## huntite-type B<sub>4</sub>O<sub>12</sub>Sc<sub>3</sub>Y(01-12) slab, terminated by half a plane of O, with ScBO (out of YScB<sub>2</sub>O<sub>2</sub>), half a plane of O and O beneath, from the bulk band edges
HSE06 results
surface ionisation energy: 7.78 eV

## hafnium zirconium palladium antimonide Hf<sub>2</sub>ZrPd<sub>4</sub>Sb<sub>4</sub> [I-42m], holes
HSE06 + spin-orbit coupling results
maximum power factor per unit relaxation time (PF/τ) at 300 K: 19 ×10¹⁰ W/(m K² s)
maximum power factor per unit relaxation time (PF/τ) at 600 K: 50 ×10¹⁰ W/(m K² s)
maximum power factor per unit relaxation time (PF/τ) at 900 K: 73 ×10¹⁰ W/(m K² s)

## BiCuPdSe3 [P212121]
r²SCAN results
n(Bi 6s) per atom summed over filled states: 1.9
bismuth 6s band centre (filled states only, valence band top at zero): -10.77 eV
n(Bi 6p) per atom summed over filled states: 2.4
n(Cu 3d) per atom summed over filled states: 9.7
copper 3d band centre (filled states only, valence band top at zero): -2.00 eV
n(Pd 4d) per atom summed over filled states: 9.0

## α-quartz O<sub>2</sub>Si [P3<sub>2</sub>21], As-Al pair (As<sub>Si</sub>–Al<sub>Si</sub>)
r²SCAN results
metastable acceptor ionization energy (0/−): 4.60 eV
metastable trap level E<sub>t</sub> − E<sub>v</sub> (−/2−): 4.57 eV

## CuInSSe [I212121]
vdW-DF3-opt2 results
lowest optical-branch frequency at the BZ center (negative for an imaginary mode): 56.32 cm^-1

## Sr2Pd3GaAl4 [P-4m2]
r²SCAN results
average net Bader charge per Sr atom: 1.37 e
average net Bader charge per Pd atom: -2.22 e
average net Bader charge per Ga atom: -1.18 e
average net Bader charge per Al atom: 1.27 e

## HgSSeZn [P3m1], +2% isotropic strain within the (0001) plane
r²SCAN results
lowest optical-branch frequency at the BZ center (negative for an imaginary mode): 32.88 cm^-1
lattice thermal conductivity (κ<sub>xx</sub> + κ<sub>yy</sub> + κ<sub>zz</sub>)/3 at 300 K: 1.084 W m⁻¹ K⁻¹
κ<sub>ph</sub>(300 K) perpendicular to the c axis: 1.211 W m⁻¹ K⁻¹
c-axis lattice thermal conductivity at 300 K: 0.831 W m⁻¹ K⁻¹
average lattice thermal conductivity of the isotopically pure crystal at 300 K: 1.089 W m⁻¹ K⁻¹

## fcc Pd(100) on top of SnSe(010) [Cmcm]
r2SCAN+rVV10 results
remark: this method failed a lab check: work of separation
work of separation W<sub>sep</sub>: 1.90 J m⁻²

## C14 Os<sub>2</sub>Sm
r²SCAN results
Im ε<sub>inter</sub> at ħω = 0.5 eV: 68
Im ε<sub>inter</sub> at ħω = 0.75 eV: 63
Im ε<sub>inter</sub> at ħω = 1 eV: 51
Im ε<sub>inter</sub> at ħω = 1.25 eV: 40
Im ε<sub>inter</sub> at ħω = 1.5 eV: 39
Im ε<sub>inter</sub> at ħω = 2 eV: 34

## intermetallic Ti<sub>2</sub>GaAl<sub>3</sub> [Cmmm]
r²SCAN results
bulk resistivity times mean free path along the axis where the product is largest: 25.3 ×10⁻¹⁶ Ω m²

## Ca2SnGeSe4 [P2/m]
r2SCAN+rVV10 results
m<sub>e</sub>*[010]: 0.20 m_0
effective electron mass in the a direction: 0.22 m_0
out-of-plane (⊥ ab) electron effective mass m*: 0.86 m_0

## hafnium zinc tin carbide Hf<sub>4</sub>ZnSnC<sub>2</sub> [P-6m2]
r²SCAN results
hyperbolic spectral bandwidth Δ(ħω): 0.00 eV
absorptive part ε<sub>2</sub> of the interband dielectric function averaged from 800 to 2500 nm: 34